Calculations on Rb2AgAsF6 [Fm-3m, No. 225] with DFT-r2SCAN yield a static dielectric constant κ of 18.6.
With r2SCAN+rVV10, we obtain for In5Ga2Bi5 [C2/m] a free-carrier plasma energy without interband screening of 5.25 eV, a lowest principal unscreened plasma frequency of 3.46 eV, a lowest plasmon energy of 12.32 eV, a Q_LSP (−ε′/ε″) at 633 nm of 0.93, a solar-weighted absorptance of an optically thick sample of 23 % and a luminous transmittance T_lum for a 10 nm thin film of 17 %.
Calculations on LiAgSb2Se4 [P2/m, No. 10] with DFT-r2SCAN yield a number of electrons in occupied 4d states per Ag atom of 9.9, an occupied Ag 4d band center relative to the valence band maximum of -4.07 eV, a number of electrons in occupied 5s states per Sb atom of 2.0, an occupied Sb 5s band center relative to the valence band maximum of -8.85 eV, a number of electrons in occupied 5p states per Sb atom of 2.4 and a number of electrons in occupied 4p states per Se atom of 4.7.
With r2SCAN+rVV10, we obtain for C16H16N2O2Pd [P21/c] an absolute value of the nuclear quadrupole coupling constant of oxygen of 6.86 MHz and a highest ν_NQR(O) of 2.00 MHz.
Calculations on WAl5 intermetallic [R-3c, No. 167] with MS1 yield a formation energy from the elements of -0.16 eV/atom.
Calculations on ScNbPt6 intermetallic [P4/mmm, No. 123] with DFT-r2SCAN yield a scandium electric field gradient (Vzz) of 0.43 ×10²¹ V/m², an asymmetry parameter η of the Sc EFG tensor of 0.00, an absolute value of the nuclear quadrupole coupling constant of scandium of 2.28 MHz, a highest ν_NQR(Sc) of 0.488 MHz, a niobium electric field gradient (Vzz) of 0.30 ×10²¹ V/m² and an asymmetry parameter η of the Nb EFG tensor of 0.00.
Calculations on ramanite-(Rb) (RbB5O6(OH)4·2H2O) with r2SCAN+rVV10 yield a hull distance of 6 meV per atom, an E_coh of 5.19 eV/atom and a density of 2.03 g cm⁻³.
Calculations on a substitutional Mg impurity at the Al site (Mg_Al) in CdAlAsSe [R3m, No. 160] (under the most favorable growth conditions for the defect) with r2SCAN+rVV10 with HSE06 band edges yield an E_form (EF at midgap) of 0.83 eV.